Calculated properties

KLuS2(10-14) [R-3m] covered by PbCl2(001) [Pnma], coincidence cell 2
functional: r²SCAN+rVV10 with HSE06 band edges
VBO (PbCl2 relative to KLuS2): -1.89 eV
CBO (PbCl2 relative to KLuS2): -0.911 eV

SnNiCuAgO4 [P2/m]
functional: DFT-r2SCAN
bulk elastic modulus: 142 GPa

YPdP [P63/mmc]
functional: DFT-r2SCAN
shear modulus: 49.8 GPa
Young's modulus (Y): 132 GPa
Poisson's ratio ν: 0.32
ρ_calc: 6.66 g/cc
bulk modulus −V(∂P/∂V): 118 GPa
universal anisotropy factor AU: 0.20

CoMnAs(110) [F-43m]
functional: DFT-r2SCAN
surface formation energy: 1.57 J m⁻²

In2CuMg6 [P-62m]
functional: DFT-r2SCAN
bandwidth of hyperbolic dispersion: 0.00 eV
absorptive part ε2 of the interband dielectric function averaged from 800 to 2500 nm: 55

Bi2O2(SO4) [C2/c], holes
functional: r²SCAN + SOC
Seebeck coefficient (1e+18 cm⁻³ doping, 600 K): 701 μV/K
Seebeck coefficient (1e+19 cm⁻³ doping, 600 K): 503 μV/K
Seebeck coefficient (1e+20 cm⁻³ doping, 600 K): 306 μV/K
Seebeck coefficient (1e+21 cm⁻³ doping, 600 K): 125 μV/K

SrThBr6 [Pmma], Ta on Th's site, in the growth that favours it most
functional: r²SCAN+rVV10 with HSE06 band edges
formation energy for EF in the middle of the band gap: 1.88 eV

Mn2SrF6(2-1-12) [P-31m]
functional: r²SCAN+U
surface formation energy: 0.52 J m⁻²

y-YDS, Va_Si, at (0.15, 0.25, 0.57) on a 2e lattice site
functional: r²SCAN with HSE06 band edges
emission linewidth at room temperature for hole capture by the -4 charge state: 0.61 eV

Sn6Pt2Pd [P-3m1]
functional: DFT-r2SCAN
product of resistivity and electron mean free path along the least favourable axis: 19.3 ×10⁻¹⁶ Ω m²

Y2In3Ge3 [Pmmm]
functional: DFT-r2SCAN
reflectance at 450 nm: 68 %
reflectance at 550 nm: 68 %
reflectance at 633 nm: 70 %
reflectance at 650 nm: 70 %

Au3Ba6Br2 [C2/m]
functional: DFT-r2SCAN
product of resistivity and electron mean free path along the least favourable axis: 80.0 ×10⁻¹⁶ Ω m²

PtWS3Se [Pm]
functional: vdW-DF-cx
remark: doubtful: it includes the strain energy of another functional's geometry
enthalpy of formation: -0.53 eV atom⁻¹

ZnAl2HfN4 [I-42m]
functional: optPBE-vdW
G_VRH: 74.10 GPa
Hill Young's modulus EH: 193.6 GPa
c11: 217.0 GPa
c12: 135.0 GPa
c13: 136.7 GPa

Ru4FeHf5 [P4/mmm]
functional: DFT-r2SCAN
intraband plasma frequency: 3.29 eV
rms band velocity at the Fermi level: 5.45 ×10⁵ m/s
ρ·λ: 27.0 ×10⁻¹⁶ Ω m²
minimum plasma frequency: 2.26 eV
largest intraband plasma frequency: 3.70 eV
product of resistivity and electron mean free path along the most favourable axis: 21.5 ×10⁻¹⁶ Ω m²

NdZn3 [Pnma]
functional: DFT-r2SCAN
superconducting critical temperature Tc at μ* = 0.10 without 4f magnetic moments: 3.4 K
superconducting critical temperature Tc at μ* = 0.16 without 4f magnetic moments: 1.7 K

AgCrSe2 [R3m]
functional: r²SCAN shifted to the HSE06 gap
n(E ⊥ c) at 589 nm: 4.15
index of refraction along c at a wavelength of 589 nm: 4.06

BiSc2O [P4/nmm]
functional: DFT-PBEsol
enthalpy of formation: -1.92 eV atom⁻¹

La3Si2 [P4/mbm]
functional: DFT-r2SCAN
mean atoms-in-molecules (AIM) charge on La: 1.03 e
mean atoms-in-molecules (AIM) charge on Si: -1.54 e

C14H11N3O4 [P21]
functional: r²SCAN+rVV10 shifted to the HSE06 gap
static index of refraction (electronic only): 1.83
optical permittivity ε_opt: 3.33
index of refraction n for 589 nm light: 1.89
long-wavelength Δn: 0.393
birefringence at a wavelength of 589 nm: 0.444
Abbe number (νd): 16

Al6GaPdBa2 [R-3m]
functional: DFT-r2SCAN
unscreened Drude plasma frequency ħω_p: 3.66 eV
minimum unscreened plasma energy over polarizations: 3.29 eV
energy of the lowest plasmon mode: 11.71 eV
solar absorptance at zero transmittance: 42 %
light transmittance τv of a 10 nm layer: 15 %
bandwidth of hyperbolic dispersion: 0.00 eV

TcBa2NaH6 [Fm-3m]
functional: DFT-r2SCAN
rate of change of the band gap with pressure: 30.0 meV/GPa
calculated dE_g/d ln V: -1.58 eV
calculated volume deformation potential of the minimum direct band gap: -2.63 eV
bulk modulus −V(∂P/∂V): 52.9 GPa

MgSr4Ba5 [P4/mmm]
functional: DFT-r2SCAN
E_above_hull: 14 meV per atom
E_coh per atom: 1.92 eV atom⁻¹
ρ_calc: 3.03 g/cc

VKCs2F6 [R-3m]
functional: r²SCAN+U
enthalpy of formation: -3.20 eV atom⁻¹

In3ZnZr5 [P63/mcm]
functional: DFT-r2SCAN
magnitude of the In quadrupole coupling constant: 146 MHz
highest NQR transition frequency for In: 24.2 MHz

Na2Mn2(C2O4)3·2H2O [P21/c]
functional: r²SCAN+U+rVV10
elastic modulus c11: 98.4 GPa
elastic modulus c12: 35.2 GPa
elastic modulus c13: 17.5 GPa
elastic modulus c22: 65.5 GPa
elastic modulus c23: 23.8 GPa
elastic modulus c33: 29.0 GPa

Mg(NH3)2Cl2 (diamminemagnesium chloride) [C2/m], Li_Mg
functional: r²SCAN+rVV10 with HSE06 band edges
remark: The perfect crystal gains by a distortion that a defect or a carrier set off in another calculation, so it is probably unstable at 0 K, and these numbers are for the undistorted form
acceptor ionization energy (0/−1): 1.09 eV
(0/−1) defect level below the bottom of the conduction band: 5.28 eV

CdNiSnO4 [Imma]
functional: r²SCAN+U
mean atoms-in-molecules (AIM) charge on Cd: 1.28 e
mean atoms-in-molecules (AIM) charge on Ni: 1.32 e
mean atoms-in-molecules (AIM) charge on Sn: 2.51 e
mean atoms-in-molecules (AIM) charge on O: -1.28 e

CdZnMgSeTe2 [C2]
functional: PET-OMat-S (machine-learned potential)
transverse acoustic velocity vT in polycrystalline form: 1.870 km/s
Debye temperature ΘD from the average sound velocity: 198.5 K

Sn3WP6O24 [R3]
functional: DFT-r2SCAN
bulk elastic modulus: 58 GPa

AgIr2Mg3 [P4/mmm]
functional: DFT-HSE06
calculated VBM–CBM gap: 0.00 eV

HgTiSe2 [R3m]
functional: HLE17
density of states within about 0.2 eV of the Fermi energy: 0.330 states/eV per atom
average electron speed at the Fermi level: 2.970 10⁵ m/s